[r2SCAN meta-GGA] Sc3LiC4 in Immm: magnetic moment = 0.00 μB per formula unit
[GGA-PBEsol] Cr2Ta5WN8 in C2/m (remark: another spin order may be lower): total magnetic moment = 1.14 μB/formula unit
[r2SCAN meta-GGA] Au2Pd5 in C2/m (remark: the magnetic order is undecided): magnetic moment = 1.24 μB/formula unit
[r2SCAN meta-GGA] W2V in P-3m1: magnetic moment = 0.00 μB/formula unit
[r2SCAN+U] BaCo2(PO4)2·H2O in C2: net moment per formula unit = 0.00 μB
[r2SCAN meta-GGA] P5Cl3O9 in Cm: net magnetic moment = 0.00 μB per formula unit
[r2SCAN+rVV10] Au2MgGd in Fm-3m (remark: the magnetic order is undecided): total spin moment = 0.00 μB/formula unit
[r2SCAN meta-GGA] A-site-ordered perovskite Fe4Cu3YO12: net moment = 14.0 μB/formula unit
[r2SCAN meta-GGA] CuRhAg2 in P4mm (remark: another spin order may be lower): total spin moment = 0.71 μB/formula unit
[r2SCAN meta-GGA] Fe2MnO4 in Fd-3m: total magnetic moment = 11.12 μB per formula unit
[r2SCAN meta-GGA] YGe3N3 in P21/c: net magnetic moment = 0.00 μB/formula unit
[GGA-PBE] NiLiPO4 in Pnma (remark: in its own antiferromagnetic order): total magnetic moment = 0.00 μB per formula unit
[r2SCAN+rVV10] Ir2RbP2 in I4/mmm: total spin moment = 0.00 μB per formula unit
[GGA-PBEsol] antifluorite K2ReCl6 in Fm-3m (remark: not the ground state): net moment per formula unit = 3.00 μB
[r2SCAN+U] CrFeO4 in Cmcm: total spin moment per formula unit = 4.00 μB
[r2SCAN+D3] Na2(OH)2·H2O in Amm2: net magnetic moment = 0.00 μB per formula unit